First-principles data

## orthorhombic ZrNiRhCu (Pmmm)
r²SCAN results
minimum nickel–copper bond distance d_min: 2.66 Å
minimum zirconium–rhodium bond distance d_min: 2.66 Å

## tetragonal Co4CuGa5(110) surface (P4/mmm), 4.0 Å thick layer
r2SCAN+rVV10 results
vacuum work function: 4.59 eV

## Ca6HfS8 (Fm-3m), holes
HSE06 + SOC results
Seebeck coefficient S at T = 900 K and doping concentration 1e+18 cm⁻³: 732 μV/K
Seebeck coefficient S at T = 900 K and doping concentration 1e+19 cm⁻³: 534 μV/K
Seebeck coefficient S at T = 900 K and doping concentration 1e+20 cm⁻³: 338 μV/K
Seebeck coefficient S at T = 900 K and doping concentration 1e+21 cm⁻³: 158 μV/K

## monoclinic Rh8Pt2Al (C2/m)
r²SCAN results
minimum rhodium–aluminum bond distance d_min: 2.65 Å
smallest rhodium–rhodium separation d_min: 2.65 Å
minimum rhodium–platinum bond distance d_min: 2.69 Å

## La2NiIr4Ga3 (P-4m2)
r²SCAN results
minimum iridium–gallium bond distance d_min: 2.49 Å
minimum nickel–iridium bond distance d_min: 2.51 Å
minimum lanthanum–gallium bond distance d_min: 3.25 Å

## Ti6ON2 (P42/mnm), (112) surface
r²SCAN results
surface energy: 2.46 J/m²

## monoclinic Mg4Ti15ReN20 (P2/m)
r²SCAN results
formation enthalpy: -1.68 eV per atom

## F-43m AlP (110) with an I-42d ZnSiAs2 (110) overlayer
r2SCAN+rVV10 results
remark: not checked against measurements
band offset VBM(ZnSiAs2) − VBM(AlP): 0.94 eV
band offset CBM(ZnSiAs2) − CBM(AlP): 0.38 eV

## ZnIn3AsTe4 (P1)
r2SCAN and r2SCAN+rVV10 results
remark: signs depend on the cell's orientation
12 component of the linear electro-optic tensor r: -0.14 pm/V
23 component of the linear electro-optic tensor r: 0.13 pm/V
61 component of the linear electro-optic tensor r: -0.12 pm/V
42 component of the linear electro-optic tensor r: -0.07 pm/V
22 component of the linear electro-optic tensor r: -0.03 pm/V
33 component of the linear electro-optic tensor r: 0.00 pm/V

## monoclinic PdCu2AgAu (C2/m)
r²SCAN results
palladium 4d density of states at the Fermi energy per eV per palladium atom: 0.29
copper 3d density of states at the Fermi energy per eV per copper atom: 0.099
silver 4d density of states at the Fermi energy per eV per silver atom: 0.049
gold 5d density of states at the Fermi energy per eV per gold atom: 0.079

## triclinic Rb2(O2)F6 (P1)
r²SCAN results
smallest oxygen–oxygen separation d_min: 1.16 Å
smallest fluorine–fluorine separation d_min: 1.63 Å
minimum oxygen–fluorine bond distance d_min: 1.68 Å
minimum rubidium–fluorine bond distance d_min: 2.79 Å

## BL Ta2Te3
r2SCAN+rVV10 results
remark: this method failed a lab check: work of separation
separation work: 0.349 J/m²

## trigonal Rb3Ge2TaO8 (P-3m1)
HSE06 results
calculated E_gap: 4.92 eV

## tetragonal ThAl4C4 (I4/m), conduction-band electrons
HSE06 + SOC results
Seebeck coefficient S at T = 900 K and doping concentration 1e+18 cm⁻³: -101 μV/K
Seebeck coefficient S at T = 900 K and doping concentration 1e+19 cm⁻³: -159 μV/K
Seebeck coefficient S at T = 900 K and doping concentration 1e+20 cm⁻³: -234 μV/K
Seebeck coefficient S at T = 900 K and doping concentration 1e+21 cm⁻³: -72 μV/K

## monoclinic RaCoTeO6 (C2)
r2SCAN + SOC results
local orbital moment on Co with [1 0 −0.83] as the spin quantisation axis: 0.017 μB
Co orbital moment for magnetization along the b axis: 0.031 μB

## orthorhombic Li5NpN4 (Immm)
r²SCAN results
⟨V_Bader⟩(Li): 3.3 Å³
⟨V_Bader⟩(Np): 14.3 Å³
⟨V_Bader⟩(N): 19.0 Å³

## monoclinic Rb3PaU2Te6 (C2/m)
r2SCAN+rVV10 results
occupation n_4p per Rb atom: 6.0
Rb 4p-band center vs. E_F (occupied states): -12.69 eV
occupation n_6d per Pa atom: 2.4
occupation n_5f per Pa atom: 1.9
Pa 5f-band center vs. E_F (occupied states): -0.84 eV
occupation n_6d per U atom: 2.2

## hexagonal Gd2Ni12P7 (P-6)
r²SCAN results
shear modulus G: 78.5 GPa
E-modulus: 206 GPa
Poisson's ratio: 0.31
volumetric mass density: 7.95 g cm⁻³
bulk modulus −V(∂P/∂V): 182 GPa
universal anisotropy factor A_U: 0.03

## TaVPd4 (Pmmm)
r²SCAN results
calculated E_gap with SO coupling: 0.00 eV

## orthorhombic Mn3Ga2Al (Cmmm)
r²SCAN results
formation enthalpy: -0.27 eV per atom

## tetragonal V2Pt9Ag (P4/mmm)
r²SCAN results
DOS(E_F): 0.90 per eV per atom

## LiTlNiF6 (P42nm)
r2SCAN+U results
m_e*: 0.68 mₑ

## SnC (Imm2)
rev-vdW-DF2 results
formation enthalpy: 1.41 eV per atom

## monoclinic CuAlGe2S6 (C2/c)
r²SCAN results
electron effective mass for density of states calculations: 0.82 mₑ
conduction band effective density of states N_c at room temperature: 1.9e+19 cm⁻³
energy difference between the first and second conduction bands: 0.12 eV
hole effective mass m_p*: 1.9 mₑ
hole DOS effective mass: 3.3 mₑ
effective density of states in the valence band at room temperature: 1.5e+20 cm⁻³